Computed values

tetragonal CaPb4Te5 in I4/m, #87 by r2SCAN+rVV10 -> cell volume 677.0 Å³, number of atoms in the cell 20
cubic CdHfF6 in Fm-3m, #225 by PET-OMAD-S (machine-learned potential) -> cell volume 596.0 Å³, number of formula units Z 4
MgAlBO4 in P21 by DFT-r2SCAN -> cell volume 481.6 Å³, number of atoms in the cell 56
tetragonal Zr3VPd12 in P4/mmm, #123 by DFT-r2SCAN -> cell volume 250.9 Å³, number of atoms in the cell 16, volume per atom 15.68 Å³
rhombohedral NbMoRuCo3 in R3m, #160 by DFT-r2SCAN -> cell volume (hexagonal axes) 239.0 Å³, number of atoms in the cell 18, volume per atom 13.28 Å³
Ba3V2O8 in R-3m by revTPSS -> cell volume (hexagonal axes) 619.2 Å³, number of atoms in the cell 39
monoclinic NpAsTe in P2_1/m, #11 by DFT-r2SCAN -> cell volume (Z = 2) 160.2 Å³
tetragonal palladium in I4/mmm, #139 by AM05 -> cell volume (2 atoms) 29.19 Å³, volume per atom 14.59 Å³
hexagonal HgIn in P-6m2, #187 by DFT-r2SCAN -> cell volume 51.83 Å³, number of formula units Z 1
trigonal LaAl2Si2 in P-3m1, #164 by r2SCAN+rVV10 -> cell volume (Z = 1) 108.0 Å³
rhombohedral Be2V3F13 in R-3m, #166 by r2SCAN+U -> cell volume (hexagonal axes) 1081 Å³, number of formula units Z 3
Ti3WCo2 in P4/mmm by MS-B86bl -> cell volume 83.90 Å³, number of formula units Z 1, volume per atom 13.98 Å³
tetragonal ZrMoS5 in I4mm, #107 by PET-MAD-S 1.6 (machine-learned potential) -> cell volume 492.1 Å³, number of atoms in the cell 14
hexagonal SrCuP in P6_3/mmc, #194 by DFT-PBEsol -> cell volume (Z = 2) 120.4 Å³
monoclinic InGa5N6 in Cm, #8 by PET-OMAD-S (machine-learned potential) -> cell volume (24 atoms) 288.6 Å³
orthorhombic Na2GeClBr3 in Immm, #71 by DFT-PBEsol -> cell volume 415.5 Å³, number of formula units Z 2
zinc-blende cadmium telluride by r2SCAN+rVV10 -> cell volume (Z = 4) 278.6 Å³
Tl3AsSe4 in I-43m by DFT-r2SCAN -> cell volume 495.4 Å³, number of formula units Z 2
tetragonal MnNiZn6 in P4/mmm, #123 by PET-OMat-S (machine-learned potential) -> cell volume (Z = 1) 106.4 Å³, volume per atom 13.30 Å³
tetragonal MgCd2Hg2Se5 in I-4m2, #119 by MACE-MPA-0 (machine-learned potential) -> cell volume (20 atoms) 600.0 Å³, volume per atom 30.00 Å³
orthorhombic silicon carbide in Pnnm, #58 by DFT-HSE06 -> cell volume 249.8 Å³, number of formula units Z 12
tetragonal Co3Pt4Cu in P4/mmm, #123 by DFT-r2SCAN -> cell volume 107.0 Å³, number of formula units Z 1
triclinic In2Sb2Se3Te3 in P1, #1 by rVV10 -> cell volume (10 atoms) 303.1 Å³
tetragonal TiTa2Mo3 in P4/mmm, #123 by optB86b-vdW -> cell volume (6 atoms) 97.60 Å³
tetragonal MoCo3Al2 in P4/mmm, #123 by DFT-HSE06 -> cell volume (6 atoms) 68.97 Å³, volume per atom 11.49 Å³
rhombohedral CaMn(SeO4)2 in R-3, #148 by r2SCAN+U -> cell volume (hexagonal axes, Z = 3) 453.6 Å³
orthorhombic calcium stannate in Pnma, #62 by PET-OMat-S+D3(BJ) (machine-learned potential) -> cell volume 251.8 Å³, number of atoms in the cell 20
rhombohedral Sr4La3Te4Cl6 in R-3m, #166 by DFT-r2SCAN -> cell volume (hexagonal axes) 1611 Å³, number of formula units Z 3, volume per atom 31.58 Å³
monoclinic TiCu2Al3 in Pm, #6 by DFT-HSE06 -> cell volume (6 atoms) 86.42 Å³, volume per atom 14.40 Å³
GeIn4STe6 in P-3m1 by r2SCAN+rVV10 -> cell volume 353.7 Å³, number of formula units Z 1
PdBe12 in I4/mmm by DFT-r2SCAN -> cell volume 220.2 Å³, number of formula units Z 2, volume per atom 8.470 Å³
orthorhombic CsNaLi4AsP in Pmm2, #25 by r2SCAN+rVV10 -> cell volume 183.9 Å³, number of atoms in the cell 8, volume per atom 22.99 Å³